Q: What does PBE give for Ru2GeSi (space group P21)?
A: The conventional cell volume (8 atoms) is 111.7 Å³.

Task: estimate the r²SCAN+rVV10 result for Np2KSe6 (space group Immm).
Answer: unit cell volume (18 atoms) 501.7 Å³

Q: What does r2SCAN give for RhFe2Ta (space group P4/mmm)?
A: The unit-cell volume (Z = 20) is 1094 Å³.

Q: What does PBE+D3(BJ) give for α-tin monoxide (space group P4/nmm)?
A: The cell volume V is 69.94 Å³ and the number of formula units Z is 2.

Q: What does PBEsol give for Ni6Pt4CoFe3 (space group Pm)?
A: The unit-cell volume (14 atoms) is 171.7 Å³ and the volume per atom is 12.26 Å³.

Task: estimate the HSE06 result for YBaNO (space group P4/mmm).
Answer: conventional cell volume 71.72 Å³ and number of formula units Z 1

Q: What does SevenNet-0 (machine-learned potential) give for Zr3SiO8 (space group R-3m)?
A: The conventional cell volume (hexagonal axes) is 381.3 Å³, the number of formula units Z is 3 and the volume per atom is 10.59 Å³.

Q: What does PBEsol give for GaB6P7 (space group R3m)?
A: The volume of the unit cell (hexagonal axes) is 526.0 Å³, the number of formula units Z is 3 and the volume per atom is 12.52 Å³.

Task: estimate the vdW-DF-cx result for CrTaN2 (space group Imm2).
Answer: cell volume V (8 atoms) 75.57 Å³

Task: estimate the PET-OMat-S+D3(BJ) (machine-learned potential) result for SrBaCs2Cl6 (space group P4/m).
Answer: conventional cell volume 375.7 Å³, number of formula units Z 1 and volume per atom 37.57 Å³

Task: estimate the HSEsol result for zinc-blende gallium nitride (space group F-43m).
Answer: unit cell volume (8 atoms) 89.03 Å³

Task: estimate the PBEsol result for ZnIn2F4 (space group I4/mmm).
Answer: volume of the conventional unit cell 228.3 Å³, number of formula units Z 2 and volume per atom 16.31 Å³

Q: What does TM give for BiTlMg (space group F-43m)?
A: The cell volume V (12 atoms) is 350.8 Å³ and the volume per atom is 29.24 Å³.

Task: estimate the r²SCAN+rVV10 result for K4AuOBr (space group Cmcm).
Answer: cell volume (28 atoms) 857.4 Å³

Task: estimate the r2SCAN result for OsCa3N3 (space group Cmcm).
Answer: cell volume 437.4 Å³ and number of atoms in the cell 28

Q: What does r2SCAN give for GaCo2Y (space group Fm-3m)?
A: The cell volume V (Z = 4) is 247.0 Å³ and the volume per atom is 15.44 Å³.

Q: What does MACE-MPA-0 (machine-learned potential) give for Cd4MgSe2Te3 (space group R3m)?
A: The conventional cell volume (hexagonal axes) is 1011 Å³ and the number of atoms in the cell is 30.

Q: What does optPBE-vdW give for high-temperature hexagonal barium aluminate?
A: The cell volume is 214.1 Å³ and the number of formula units Z is 2.

Task: estimate the r2SCAN result for PdNiY (space group Imma).
Answer: unit cell volume (12 atoms) 202.7 Å³

Q: What does SCAN give for CoPdB (space group Fmmm) (remark: doubtful)?
A: The cell volume V (24 atoms) is 249.7 Å³.

Q: What does HSE06 give for ZrSrGeO5 (space group C2/c)?
A: The cell volume V (Z = 4) is 452.8 Å³.

Task: estimate the r2SCAN result for Sn2Si3 (space group Imm2).
Answer: unit cell volume 511.3 Å³, number of atoms in the cell 20 and volume per atom 25.57 Å³

Task: estimate the r2SCAN result for Heusler InAg2Er.
Answer: cell volume V (Z = 4) 332.7 Å³ and volume per atom 20.80 Å³

Q: What does MACE-MPA-0 (machine-learned potential) give for PbNb2O6 (space group C2/m)?
A: The volume of the conventional unit cell is 280.1 Å³ and the number of formula units Z is 2.